B11 TiAg (space group P4/nmm) | PET-OMAD-S (machine-learned potential) | cell volume: 66.08 Å³ | number of atoms in the cell: 4
Sr₂NiPt₃Si₄ (space group P4̄m2, No. 115) | r²SCAN | cell volume (10 atoms): 178.7 Å³
RuNiTi2 (space group P4/mmm) | GGA-PBE | cell volume (4 atoms): 56.48 Å³
CrPdFe₃Ni (space group R3m, No. 160) | r²SCAN | cell volume (hexagonal axes): 236.6 Å³ | number of formula units Z: 3
niobium (space group Fm3̄m, No. 225) | GGA-PBE | cell volume (4 atoms): 74.89 Å³
D022 TaPd₃ (space group I4/mmm, No. 139) | revTPSS | cell volume: 119.9 Å³ | number of atoms in the cell: 8
WMnIr₆ (space group P4/mmm, No. 123) | r²SCAN | cell volume (8 atoms): 114.1 Å³
MgSnO₂ (space group P4/nmm, No. 129) | r²SCAN+rVV10 | cell volume (Z = 2): 135.0 Å³